| crystal | symmetry | method | remark | result |
|---|---|---|---|---|
| Zn2Cs4TeS3 | Pmc21, #26 | HSEsol | - | magnetic moment 0.00 μB/formula unit |
| MnFe2Ir | I4/mmm | r2SCAN | - | total magnetic moment 2.39 μB/formula unit |
| CuCa2Rb3Cl9 | C2/m, #12 | r2SCAN+rVV10 | - | total magnetic moment per formula unit 1.00 μB |
| MnTiBa2O6 | Fm-3m, #225 | PBE | not the ground state | total magnetic moment 3.0 μB per formula unit |
| Sc2SnSb | R-3m | optB86b-vdW | - | total spin moment per formula unit 0.00 μB |
| Li2PtS2 | Immm | r2SCAN+D4 | - | M_tot per f.u. 0.00 Bohr magnetons |
| Hg2ZrF6 | R3 | r2SCAN | - | total magnetic moment 0.00 μB per formula unit |
| V3Ca7N9 | P21, #4 | r2SCAN | - | net moment 0.00 μB/formula unit |
| K2SrMgI4Br2 | Cmc21 | r2SCAN | - | total spin moment per formula unit 0.00 μB |
| Cu2Ta3C2 | R-3m, #166 | r2SCAN | - | total spin moment per formula unit 0.00 μB |
| LaMn2Li3 | P6/mmm | PBEsol | not the ground state | total magnetic moment 6.66 μB per formula unit |
| TiO | P-62m | r2SCAN+U | - | magnetic moment 0.00 μB per formula unit |
| RbScZrO4 | P21/m | r2SCAN+rVV10 | - | net magnetic moment 0.00 μB per formula unit |
| AlHg2CuSe4 | I-42m, #121 | HSE06 | - | net magnetic moment 0.00 μB/formula unit |
| Sb2O3 | Cmc21 | r2SCAN+rVV10 | - | total magnetic moment 0.00 μB per formula unit |
| CuNi | R-3m, #166 | r2SCAN+rVV10 | other calculations of this phase find no net moment | magnetic moment per formula unit 0.63 μB |